First-principles data

| compound | symmetry | method | result |
|---|---|---|---|
| Zn2MgO3 | P-3m1, no. 164 | DFT (r2SCAN) | V_zz(Mg) 0.22 ×10²¹ V/m²; EFG asymmetry parameter η at the Mg site 0.00; absolute value of eQV_zz/h at the magnesium nucleus 1.07 MHz; highest NQR transition frequency for Mg 0.320 MHz; V_zz(Zn) -0.23 ×10²¹ V/m²; EFG asymmetry parameter η at the Zn site 0.00 |
| Pd5HfP | P4/mmm, no. 123 | DFT (r2SCAN) | V_zz(Hf) -0.43 ×10²¹ V/m²; EFG asymmetry parameter η at the Hf site 0.00; absolute value of eQV_zz/h at the hafnium nucleus 34.9 MHz; highest NQR transition frequency for Hf 7.47 MHz; V_zz(P) 3.27 ×10²¹ V/m²; EFG asymmetry parameter η at the P site 0.00 |
| Sn4Se3S | Pm, no. 6 | r²SCAN+rVV10 | V_zz(S) -4.69 ×10²¹ V/m²; EFG asymmetry parameter η at the S site 0.25; absolute value of eQV_zz/h at the sulfur nucleus 7.87 MHz; highest NQR transition frequency for S 3.97 MHz |
| Fe2RbTe3 | Cmcm, no. 63 | r²SCAN+rVV10 | V_zz(Rb) 0.82 ×10²¹ V/m²; EFG asymmetry parameter η at the Rb site 0.46; absolute value of eQV_zz/h at the rubidium nucleus 2.66 MHz; highest NQR transition frequency for Rb 1.38 MHz; V_zz(Fe) 3.92 ×10²¹ V/m²; EFG asymmetry parameter η at the Fe site 0.43 |
| EuLiAsS3 | P21/c, no. 14 | DFT (r2SCAN) | V_zz(Li) -0.13 ×10²¹ V/m²; EFG asymmetry parameter η at the Li site 0.94; absolute value of eQV_zz/h at the lithium nucleus 0.129 MHz; highest NQR transition frequency for Li 0.073 MHz; V_zz(Eu) 2.83 ×10²¹ V/m²; EFG asymmetry parameter η at the Eu site 0.30 |
| CuNaRb4O2Se | P4/mmm, no. 123 | r²SCAN+rVV10 | V_zz(O) 6.49 ×10²¹ V/m²; EFG asymmetry parameter η at the O site 0.00; absolute value of eQV_zz/h at the oxygen nucleus 4.02 MHz; highest NQR transition frequency for O 1.21 MHz; V_zz(Se) -2.34 ×10²¹ V/m²; EFG asymmetry parameter η at the Se site 0.00 |
| Y2LaSe4 | Cmcm, no. 63 | r²SCAN+rVV10 | V_zz(La) 12.8 ×10²¹ V/m²; EFG asymmetry parameter η at the La site 0.87; absolute value of eQV_zz/h at the lanthanum nucleus 63.7 MHz; highest NQR transition frequency for La 12.5 MHz; V_zz(Y) -1.00 ×10²¹ V/m²; EFG asymmetry parameter η at the Y site 0.08 |
| Pd4Ti2HfAs4 | Pm, no. 6 | DFT (r2SCAN) | V_zz(Hf) -9.42 ×10²¹ V/m²; EFG asymmetry parameter η at the Hf site 0.13; absolute value of eQV_zz/h at the hafnium nucleus 768 MHz; highest NQR transition frequency for Hf 164 MHz |
| Ti3C2Bi | P63/mmc | DFT (r2SCAN) | V_zz(C) 0.52 ×10²¹ V/m²; EFG asymmetry parameter η at the C site 0.00; V_zz(Bi) -57.8 ×10²¹ V/m²; EFG asymmetry parameter η at the Bi site 0.00; absolute value of eQV_zz/h at the bismuth nucleus 590 MHz; highest NQR transition frequency for Bi 98.4 MHz |
| Mn3Sc2Si | C2, no. 5 | DFT (r2SCAN) | V_zz(Sc) -1.93 ×10²¹ V/m²; EFG asymmetry parameter η at the Sc site 0.62; absolute value of eQV_zz/h at the scandium nucleus 10.3 MHz; highest NQR transition frequency for Sc 2.12 MHz; V_zz(Si) -1.02 ×10²¹ V/m²; EFG asymmetry parameter η at the Si site 0.01 |
| La2O2S | P63/mmc, no. 194 | DFT (r2SCAN) | V_zz(La) -0.06 ×10²¹ V/m²; EFG asymmetry parameter η at the La site 0.00; absolute value of eQV_zz/h at the lanthanum nucleus 0.299 MHz; highest NQR transition frequency for La 0.064 MHz; V_zz(O) -0.96 ×10²¹ V/m²; EFG asymmetry parameter η at the O site 0.00 |
| ZnNi8Y3 | R3m, no. 160 | DFT (r2SCAN) | V_zz(Zn) -1.13 ×10²¹ V/m²; EFG asymmetry parameter η at the Zn site 0.00; absolute value of eQV_zz/h at the zinc nucleus 3.34 MHz; highest NQR transition frequency for Zn 1.00 MHz |
| Zn2AuMg3 | P4/mmm, no. 123 | DFT (r2SCAN) | V_zz(Zn) -0.49 ×10²¹ V/m²; EFG asymmetry parameter η at the Zn site 0.00; absolute value of eQV_zz/h at the zinc nucleus 1.44 MHz; highest NQR transition frequency for Zn 0.433 MHz |
| SnZnV4C2 | P-6m2, no. 187 | DFT (r2SCAN) | V_zz(C) 0.21 ×10²¹ V/m²; EFG asymmetry parameter η at the C site 0.31 |
| Pt3PdBa2As4 | P-4m2, no. 115 | DFT (r2SCAN) | V_zz(Ba) 1.10 ×10²¹ V/m²; EFG asymmetry parameter η at the Ba site 0.47; absolute value of eQV_zz/h at the barium nucleus 6.27 MHz; highest NQR transition frequency for Ba 3.25 MHz |
| Ir2RuMg2Sc5 | P4/mbm, no. 127 | DFT (r2SCAN) | V_zz(Mg) 0.52 ×10²¹ V/m²; EFG asymmetry parameter η at the Mg site 0.78; absolute value of eQV_zz/h at the magnesium nucleus 2.51 MHz; highest NQR transition frequency for Mg 0.688 MHz; V_zz(Ru) -13.6 ×10²¹ V/m²; EFG asymmetry parameter η at the Ru site 0.00 |
| Nb3V2Rh | Cmmm | DFT (r2SCAN) | V_zz(Rh) -2.82 ×10²¹ V/m²; EFG asymmetry parameter η at the Rh site 0.74 |
| Cu2AgAu2Al2 | C2/m | DFT (r2SCAN) | V_zz(Al) -0.40 ×10²¹ V/m²; EFG asymmetry parameter η at the Al site 0.21; absolute value of eQV_zz/h at the aluminum nucleus 1.43 MHz; highest NQR transition frequency for Al 0.426 MHz |
| Ti2Zn2Al7 | C2/m | DFT (r2SCAN) | V_zz(Ti) 2.04 ×10²¹ V/m²; EFG asymmetry parameter η at the Ti site 0.74; absolute value of eQV_zz/h at the titanium nucleus 12.2 MHz; highest NQR transition frequency for Ti 2.46 MHz; V_zz(Zn) 5.63 ×10²¹ V/m²; EFG asymmetry parameter η at the Zn site 0.90 |
| Cu3TeS3Cl | R3m, no. 160 | DFT (r2SCAN) | V_zz(Cu) 1.85 ×10²¹ V/m²; EFG asymmetry parameter η at the Cu site 0.59; absolute value of eQV_zz/h at the copper nucleus 9.86 MHz; highest NQR transition frequency for Cu 5.21 MHz; V_zz(Te) -32.3 ×10²¹ V/m²; EFG asymmetry parameter η at the Te site 0.00 |
| PdIrLa4 | C2/c, no. 15 | DFT (r2SCAN) | V_zz(Pd) 9.91 ×10²¹ V/m²; EFG asymmetry parameter η at the Pd site 0.82; absolute value of eQV_zz/h at the palladium nucleus 158 MHz; highest NQR transition frequency for Pd 43.1 MHz |
| RhCoFe6 | Cmmm, no. 65 | DFT (r2SCAN) | V_zz(Co) -0.73 ×10²¹ V/m²; EFG asymmetry parameter η at the Co site 0.40; absolute value of eQV_zz/h at the cobalt nucleus 7.44 MHz; highest NQR transition frequency for Co 1.57 MHz; V_zz(Rh) 2.23 ×10²¹ V/m²; EFG asymmetry parameter η at the Rh site 0.40 |
| Th2CH2 | P-3m1 | DFT (r2SCAN) | V_zz(Th) 3.10 ×10²¹ V/m²; EFG asymmetry parameter η at the Th site 0.00; absolute value of eQV_zz/h at the thorium nucleus 233 MHz; highest NQR transition frequency for Th 69.9 MHz; V_zz(C) -0.31 ×10²¹ V/m²; EFG asymmetry parameter η at the C site 0.00 |
| Cs2HPO4·2H2O | P21/c, no. 14 | DFT (r2SCAN) | V_zz(P) 4.51 ×10²¹ V/m²; EFG asymmetry parameter η at the P site 0.06 |
| VSnKTe4 | Pm, no. 6 | r²SCAN+rVV10 | V_zz(K) -1.53 ×10²¹ V/m²; EFG asymmetry parameter η at the K site 0.70; absolute value of eQV_zz/h at the potassium nucleus 2.23 MHz; highest NQR transition frequency for K 1.20 MHz; V_zz(Sn) -0.74 ×10²¹ V/m²; EFG asymmetry parameter η at the Sn site 0.29 |
| HfP2 | Pnma, no. 62 | DFT (r2SCAN) | V_zz(Hf) -5.61 ×10²¹ V/m²; EFG asymmetry parameter η at the Hf site 0.69; absolute value of eQV_zz/h at the hafnium nucleus 457 MHz; highest NQR transition frequency for Hf 92.9 MHz |
| Mo7V | R-3m, no. 166 | DFT (r2SCAN) | V_zz(V) 0.09 ×10²¹ V/m²; EFG asymmetry parameter η at the V site 0.00; absolute value of eQV_zz/h at the vanadium nucleus 0.118 MHz; highest NQR transition frequency for V 0.025 MHz |
| C4H12CuN10O2 | P21/c, no. 14 | r²SCAN+rVV10 | V_zz(Cu) -15.0 ×10²¹ V/m²; EFG asymmetry parameter η at the Cu site 0.25; absolute value of eQV_zz/h at the copper nucleus 79.9 MHz; highest NQR transition frequency for Cu 40.4 MHz; V_zz(O) -13.0 ×10²¹ V/m²; EFG asymmetry parameter η at the O site 0.83 |
| PtPdNi2Ge2 | P4mm, no. 99 | DFT (r2SCAN) | V_zz(Ni) 1.31 ×10²¹ V/m²; EFG asymmetry parameter η at the Ni site 0.35; absolute value of eQV_zz/h at the nickel nucleus 5.12 MHz; highest NQR transition frequency for Ni 2.61 MHz; V_zz(Pd) -3.67 ×10²¹ V/m²; EFG asymmetry parameter η at the Pd site 0.00 |
| C5H7O2Tl | Iba2, no. 45 | r²SCAN+rVV10 | V_zz(Tl) -19.9 ×10²¹ V/m²; EFG asymmetry parameter η at the Tl site 0.37 |
| Ba2AuHfTe5 | Cmc21 | r²SCAN+rVV10 | V_zz(Hf) -9.66 ×10²¹ V/m²; absolute value of eQV_zz/h at the hafnium nucleus 787 MHz; highest NQR transition frequency for Hf 168 MHz |
| Pd2Pt6Cu | P-6m2 | DFT (r2SCAN) | V_zz(Pd) -2.58 ×10²¹ V/m²; EFG asymmetry parameter η at the Pd site 0.00; absolute value of eQV_zz/h at the palladium nucleus 41.1 MHz; highest NQR transition frequency for Pd 12.3 MHz; V_zz(Cu) -1.36 ×10²¹ V/m²; EFG asymmetry parameter η at the Cu site 0.00 |